Simulation summary

With r2SCAN, we obtain for monoclinic Ca2ScTaO6 (P21/c) a Δa/a (%) per 1% ΔV/V of 0.35, a percentage b-axis strain at 1% volumetric strain of 0.30 and a Δc/c (%) per 1% ΔV/V of 0.35.
Calculations on monoclinic Mg3(AsO4)2 (P21/c) with r2SCAN yield a Δa/a (%) per 1% ΔV/V of 0.08, a percentage b-axis strain at 1% volumetric strain of 0.41 and a Δc/c (%) per 1% ΔV/V of 0.31.
Calculations on tetragonal InAlSb2 (I-42d) with r2SCAN+rVV10 yield a Δa/a (%) per 1% ΔV/V of 0.34 and a Δc/c (%) per 1% ΔV/V of 0.32.
Calculations on hexagonal Ba3V2O3S4 (P63) with r2SCAN yield a Δa/a (%) per 1% ΔV/V of 0.34 and a Δc/c (%) per 1% ΔV/V of 0.31.
With r2SCAN, we obtain for monoclinic YP5 (P21/m) a Δa/a (%) per 1% ΔV/V of 0.46, a percentage b-axis strain at 1% volumetric strain of 0.21 and a Δc/c (%) per 1% ΔV/V of 0.28.
With r2SCAN, we obtain for tetragonal Al4C2SeS (I-4) a Δa/a (%) per 1% ΔV/V of 0.34 and a Δc/c (%) per 1% ΔV/V of 0.33.
With r2SCAN, we obtain for orthorhombic CaMgSn (Pnma) a Δa/a (%) per 1% ΔV/V of 0.36, a percentage b-axis strain at 1% volumetric strain of 0.28 and a Δc/c (%) per 1% ΔV/V of 0.36.
With r2SCAN+U, we obtain for rhombohedral MgMnO3 (R-3) a Δa/a (%) per 1% ΔV/V of 0.29 and a Δc/c (%) per 1% ΔV/V of 0.41.
With r2SCAN, we obtain for tetragonal Fe3Co (P4/mmm) a Δa/a (%) per 1% ΔV/V of 0.34 and a Δc/c (%) per 1% ΔV/V of 0.32.
With r2SCAN+U, we obtain for CuMn2O4 (I41/amd) a Δa/a (%) per 1% ΔV/V of 0.28 and a Δc/c (%) per 1% ΔV/V of 0.44.
With r2SCAN, we obtain for orthorhombic Ag3RuF8 (C222) a Δa/a (%) per 1% ΔV/V of 0.85, a percentage b-axis strain at 1% volumetric strain of 0.15 and a Δc/c (%) per 1% ΔV/V of 0.00.
Calculations on hexagonal YPtIn (P-62m) with r2SCAN yield a Δa/a (%) per 1% ΔV/V of 0.28 and a Δc/c (%) per 1% ΔV/V of 0.44.